Ca₂PtCuAl₄ in Amm2
functional: r²SCAN
formation energy: -0.65 eV/atom

Sr₃Ta₆Si₄O₂₆ (10-10) in P-62m
functional: r²SCAN
surface energy: 1.16 J/m2

Zr₂Au₄Al₃ in Cmce
functional: r²SCAN
plasma frequency: 2.89 eV
rms Fermi velocity: 3.37 ×10⁵ m/s
resistivity times mean free path: 21.6 ×10⁻¹⁶ Ω m²
lowest plasma frequency: 1.96 eV
highest plasma frequency: 3.44 eV
resistivity times mean free path along best axis: 16.9 ×10⁻¹⁶ Ω m²

La₄ScMg₅ in P4/mmm
functional: r²SCAN
volume: 29.8 Å³/atom